The (010) surface of SnCrO$_4$ in P2$_1$/c, No. 14 (outermost layer O, subsurface O and CrSn) was studied in r²SCAN, where its outward relaxation of surface O atoms relative to the slab center equals 0.01 Å. CaGe$_2$F$_6$ in C2/c, No. 15 was studied in r²SCAN, where its Pugh's ductility index (B/G) equals 1.14, its longitudinal acoustic velocity equals 2.03 km/s, its shear wave velocity equals 1.29 km/s, its Debye velocity equals 1.42 km/s, its Debye characteristic temperature equals 156 K and its lower limit of lattice thermal conductivity equals 0.35 W/(m·K).